Computed values

SnNi<sub>5</sub>S<sub>2</sub> in I4/mmm, #139 by N12 (remark: doubtful: it includes the strain energy of another functional's geometry) => formation energy -0.40 eV per atom
CrRu8 in I4/mmm by DFT (r2SCAN) => formation energy 0.16 eV per atom
Sc<sub>8</sub>C<sub>3</sub>O<sub>4</sub>N in R-3m, #166 by DFT (r2SCAN) => formation energy -2.31 eV per atom
Ni<sub>3</sub>WP<sub>5</sub> in P2<sub>1</sub>/m, #11 by r2SCAN+rVV10 => formation energy -0.44 eV per atom
CrZn<sub>2</sub>S<sub>4</sub> in Cm, #8 by r2SCAN+rVV10 => formation energy -0.89 eV per atom
Gd3Ir in Pnma by r2SCAN+rVV10 => formation energy -0.51 eV per atom
BPSe<sub>4</sub> in P222, #16 by r2SCAN+rVV10 => formation energy -0.11 eV per atom
HgPb<sub>5</sub>S<sub>3</sub>Te<sub>3</sub> in P3m1, #156 by vdW-DF => formation energy -0.52 eV per atom
CaSiO3 in I4/mcm by DFT (r2SCAN) => formation energy -3.08 eV per atom [expt.: CaSiO3 (wollastonite, P-1): formation enthalpy = -1634 kJ/mol (298 K, derived from calorimetric measurements)]
ZnMg<sub>2</sub>P<sub>2</sub> in P3m1, #156 by DFT (r2SCAN) => formation energy -0.64 eV per atom
KNa2Sb in Fm-3m by r2SCAN+rVV10 => formation energy -0.59 eV per atom
TaNb2Si2 in P4/mbm by optB88-vdW (remark: doubtful: it includes the strain energy of another functional's geometry) => formation energy -0.52 eV per atom
ordered MgW<sub>0.5</sub>Mo<sub>0.5</sub> in P4mm, #99 by WC => formation energy 0.28 eV per atom
Sn<sub>2</sub>In<sub>2</sub>Ag<sub>7</sub> in C2/m, #12 by DFT (r2SCAN) => formation energy 0.08 eV per atom
Bi<sub>2</sub>AlCs<sub>3</sub> in P2<sub>1</sub>/c, #14 by r2SCAN+rVV10 => formation energy -0.49 eV per atom
ZnCoB in Cmcm, #63 by DFT (r2SCAN) => formation energy -0.15 eV per atom
TiAlCsO<sub>4</sub> in F-43m, #216 by DFT (r2SCAN) => formation energy -3.04 eV per atom
Y2CrTcSi2C in Cm by DFT (r2SCAN) => formation energy -0.67 eV per atom
Na<sub>2</sub>H<sub>6</sub>PtO<sub>6</sub> in P-3, #147 by DFT-PBEsol (remark: doubtful: it includes the strain energy of another functional's geometry) => formation energy -1.16 eV per atom
ordered GaP<sub>0.75</sub>Sb<sub>0.25</sub> in I-42m, #121 by DFT (r2SCAN) => formation energy -0.41 eV per atom
Y<sub>5</sub>SbTe<sub>4</sub> in I4/mmm, #139 by r2SCAN+rVV10 => formation energy -1.54 eV per atom
In<sub>7</sub>Ni<sub>2</sub>Mg<sub>3</sub> in Cmmm, #65 by DFT (r2SCAN) => formation energy -0.10 eV per atom
L21 MnRh<sub>2</sub>Ge by DFT (r2SCAN) => formation energy -0.59 eV per atom
GaCuPdSc in F-43m, #216 by DFT (r2SCAN) => formation energy -0.62 eV per atom